Simulation summary

With PBEsol, we obtain for Ca5Li2 (C2/c) (same cell size and shape as Ca5Au2) an avg. NN distance rNN of 3.006 Å and a ⟨d⟩ from the Li site to its 8 NNs of 3.147 Å.
Calculations on SrSeO4 (Cmce) with r²SCAN yield an electron effective mass of 0.57 m_e.